Compound & Symmetry & System & Theory & Remark & ΔE_f [eV] \\
\hline
NaAu3TiTe4 & P-43m & neutral Na-on-Au antisite, 36-atom cell, from the pure elements & LAK & doubtful: it includes the strain energy of another functional's geometry & -0.77 \\
CsTaTeO6 & Imma & neutral O vacancy, O-rich & r²SCAN & - & 2.60 \\
tetragonal La2Au3ZnGa4 & P-4m2, tetragonal & neutral La-on-Au antisite (LaAu) (4-fold site), 30-atom host supercell, chemical potentials taken from the elemental phases & PET-OMAD-S (machine-learned potential) & - & 1.23 \\
triclinic K3ReC4N4O2 & P-1, triclinic & neutral O vacancy (VO), 28-atom host supercell, chemical potentials taken from the elemental phases & vdW-DF2 & doubtful: it includes the strain energy of another functional's geometry & 4.33 \\